Computed values

1. L11 PdPt: r²SCAN+rVV10 volume 14.9 Å³ per atom